[r²SCAN+rVV10] TlPb2O2Br3 (C2/m): unit cell volume (Z = 2) = 397.1 Å³
[HSE06+D3] Zr3SSe5 (Cm): volume of the unit cell = 460.0 Å³, number of atoms in the cell = 18, volume per atom = 25.56 Å³
[PET-OMat-S (machine-learned potential)] Co2Cu2AlGaAs2 (Pm): volume of the unit cell = 112.2 Å³, number of formula units Z = 1, volume per atom = 14.03 Å³
[r2SCAN meta-GGA] Ir3Cu (P4/mmm): cell volume V (Z = 1) = 54.44 Å³
[r2SCAN meta-GGA] Rb4TiO4 (P-1): volume of the conventional unit cell = 385.7 Å³, number of formula units Z = 2
[r²SCAN+rVV10] La4Bi2AsP (P2/m): unit-cell volume (8 atoms) = 257.5 Å³
[GGA-PBEsol] NaInTe2 (I4/mcm): cell volume (16 atoms) = 481.2 Å³
[GGA-PBEsol] Rb2TeBrCl3I2 (Cm): unit-cell volume (Z = 2) = 633.7 Å³
[HSE12s] ZrMn6GaSi5 (P-6m2) (remark: doubtful): volume of the unit cell = 208.5 Å³, number of formula units Z = 1
[PET-OMat-S (machine-learned potential)] Cs2NaGaI4 (P2/m): unit cell volume = 376.3 Å³, number of formula units Z = 1, volume per atom = 47.04 Å³
[PET-OMat-S (machine-learned potential)] HfPdNi2Si4 (Pm): cell volume = 111.8 Å³, number of atoms in the cell = 8, volume per atom = 13.98 Å³
[GGA-PBEsol] B2NAs (P-4m2): unit cell volume = 37.82 Å³, number of atoms in the cell = 4, volume per atom = 9.455 Å³